DFT results

We ran PET-MAD-S 1.6 (machine-learned potential) on zinc blende indium antimonide and found that its cell volume V (8 atoms) is 279.8 Å³. When Zr3NiSi4 [Pm] is calculated with AM05, the cell volume V is 128.9 Å³ and the number of atoms in the cell is 8. We ran r2SCAN meta-GGA on the calcium hafnium oxide Ca₂Hf₃O₈ [C2/m, No. 12] and found that its unit cell volume is 366.1 Å³ and its number of formula units Z is 2. We ran r2SCAN meta-GGA on Ti₄WMoGa₂ intermetallic [P4/mmm, No. 123] and found that its unit cell volume is 124.8 Å³ and its number of atoms in the cell is 8.